Calculated properties

| crystal | space group | system | method | remark | result |
|---|---|---|---|---|---|
| Cd2MgSe3 | P-3m1, #164 | - | DFT (r2SCAN) | without LO-TO splitting | highest Γ-point phonon frequency 266 cm^-1 |
| La2Cu3Al | P63/mmc | neutral La-on-Al antisite, 36-atom cell | DFT (PBEsol) | - | density of states N(E) averaged over approximately E_F ± 0.4 eV 0.648 states/eV per atom |
| Ir2TiSn | I4/mmm | - | DFT (r2SCAN) | - | Fermi-level DOS projected onto Ir 5d orbitals (per eV per Ir atom) 0.11; Fermi-level DOS projected onto Ti 3d orbitals (per eV per Ti atom) 0.25; Fermi-level DOS projected onto Sn 5s orbitals (per eV per Sn atom) 0.003; Fermi-level DOS projected onto Sn 5p orbitals (per eV per Sn atom) 0.070 |
| Al3Cd2CrO8 | R-3m, #166 | +3.38% shear strain between [11-20] and [0001] | HLE17 | - | magnetic moment per atom 0.21 μ_B/atom |
| InGaAl2N4 | Amm2 | -1.5% biaxial strain in the (001) plane | DFT (r2SCAN) | - | longest In–neighbour distance in the first coordination sphere 2.107 Å; strain perpendicular to the (001) plane 1.668 % |
| MgPPt5 | P4/mmm, #123 | (101)-oriented surface, terminated by Pt over Pt and Pt | DFT (r2SCAN) | - | WF 4.93 eV |
| FeZr3 | C2/m, #12 | - | DFT (r2SCAN) | - | C11 152 GPa; C12 60.6 GPa; C13 81.2 GPa; C22 157 GPa; C23 76.0 GPa; C33 149 GPa |
| chalcopyrite silver aluminium telluride | - | at 300 K | r²SCAN+rVV10 | - | cubic anharmonic force as a percentage of the harmonic force at classical thermal displacements 22; 4ph percentage of the scattering rate of heat-carrying modes 26; tunnelling contribution as a percentage of thermal conductivity 6 |
| Ca3MgO4 | Pmmm, #47 | conduction-band electrons | r²SCAN+SOC | - | peak τ-scaled power factor σS²/τ at 300 K 6.9 ×10¹⁰ W/(m K² s); peak τ-scaled power factor σS²/τ at 600 K 25 ×10¹⁰ W/(m K² s); peak τ-scaled power factor σS²/τ at 900 K 51 ×10¹⁰ W/(m K² s) |
| NbRh4Ti3 | Pmma, #51 | - | DFT (r2SCAN) | - | bare intraband plasma frequency ħω_p 3.82 eV; minimum unscreened plasma energy over polarizations 3.58 eV; lowest bulk plasmon energy 10.02 eV; localised surface plasmon Q factor (−ε_1/ε_2) for 633 nm light 0.09; solar energy absorption of an opaque layer 39 %; visible light transmittance of a 10 nm film 22 % |
| NbO4V | I4_1md, #109 | - | PBEsol+U | - | ε(0) 127.0 |
| CaS(100)/LaCuOSe(102) interface | - | - | r²SCAN+rVV10 | - | ideal work of separation (W_sep) 0.994 J/m2; d_min (film–substrate) 2.28 Å; interfacial dipole shift -0.333 eV |
| Ga4IrRu3 | Pmmm, #47 | - | DFT (r2SCAN) | - | Fermi-level DOS projected onto Ru 4d orbitals (per eV per Ru atom) 1.43; Fermi-level DOS projected onto Ir 5d orbitals (per eV per Ir atom) 0.52; Fermi-level DOS projected onto Ga 4s orbitals (per eV per Ga atom) 0.016; Fermi-level DOS projected onto Ga 4p orbitals (per eV per Ga atom) 0.11 |
| RaCrP2O7 | P-1 | - | r²SCAN+U | - | magnetic moment per atom 0.00 μ_B/atom |
| AlI4Tl | P2_1/c, #14 | - | TASK | - | computed largest spacing between adjacent energy levels near the Fermi level 5.104 eV; computed E_LUMO − E_HOMO 5.104 eV |
| NiPtRh2 | I-4m2, #119 | - | DFT (r2SCAN) | - | N(E_F) including spin-orbit coupling 1.24 per eV per atom; binding energy per atom relative to free atoms (SOC included) 5.10 eV atom⁻¹ |
| Se4SiY5 | I4/m, #87 | - | DFT (r2SCAN) | - | interband imaginary permittivity ε″ at 3 eV 5.7; interband imaginary permittivity ε″ at 5 eV 6.7 |
| F2Na5O4Tc | Amm2, #38 | - | DFT (r2SCAN) | - | CBM effective mass 4.80 m_0 |
| amorphous Se-Ge-Sb (37 at.% Ge and 19 at.% Sb, balance Se) | - | - | r²SCAN with HSE06's shift | a learned potential made the glass; this method failed a lab check: Tauc gap, between like materials | computed E_Tauc 0.712 eV |
| Cu2AsO4 | P-1 | - | hybrid DFT (HSE06) | - | largest sphere-integrated Cu moment magnitude 0.77 μB |
| RaMgPH | P3m1 | - | r²SCAN+D3(BJ) | - | computed smallest valence-to-conduction band gap at the same k-point 2.713 eV |
| BaMg5Bi4 | P-3m1 | Cr on Mg's site, site 2d at 1/3 2/3 0.2 | r²SCAN+rVV10 with HSE06 band edges | - | E(+1/0) - E_VBM 0.00 eV; E_CBM - E(+1/0) 0.59 eV; E(0/-1) - E_VBM 0.30 eV; E_CBM - E(0/-1) 0.29 eV |
| CoMoTiV | F-43m, #216 | - | DFT (r2SCAN) | - | bare intraband plasma frequency ħω_p 3.22 eV; lowest bulk plasmon energy 10.57 eV; localised surface plasmon Q factor (−ε_1/ε_2) for 633 nm light 0.00; solar energy absorption of an opaque layer 35 %; visible light transmittance of a 10 nm film 9 %; average interband contribution to Im(ε) in the 800–2500 nm range 58 |
| GeSiW6 | Pm-3, #200 | - | DFT (LDA) | - | density of states N(E) averaged over approximately E_F ± 0.2 eV 0.431 states/eV per atom |